DFT results

Q: What does r²SCAN+U give for Cs2V4O9 in P4_2/m (600 K)?
A: The frequency below which heat is carried in 100 nm grains (50%) is 156 cm-1 and the frequency below which heat is carried in 100 nm grains (90%) is 575 cm-1.

Q: What does r²SCAN+rVV10 give for Sr2MnAs2 in Ibam (600 K)?
A: The frequency below which heat is carried in 100 nm grains (50%) is 53 cm-1 and the frequency below which heat is carried in 100 nm grains (90%) is 124 cm-1.

Task: estimate the r²SCAN+U result for MgNiO2 in I4_1/amd (300 K).
Answer: frequency below which heat is carried in 100 nm grains (50%) 142 cm-1 and frequency below which heat is carried in 100 nm grains (90%) 378 cm-1

Task: estimate the r²SCAN+U result for Mg2NiTa2O8 in C2/c (at 600 K).
Answer: frequency below which heat is carried in 100 nm grains (50%) 70 cm-1 and frequency below which heat is carried in 100 nm grains (90%) 395 cm-1